First-principles data

At the r²SCAN+rVV10 level, C6H16Cu2F4N2O6P2 (P2_1/c) shows a mean Bader charge (F) of -0.80 e. According to r²SCAN+rVV10, BS4SbSn (P2_1) has an elastic constant (C46) of 1.1 GPa. According to rev-vdW-DF2, sulphur trioxide (P2_1/c) has a mean electron effective mass of 0.82 electron masses. At the HSE06 level, Ag2Co3O14P4 (P-1) shows a calculated least direct gap of 3.78 eV.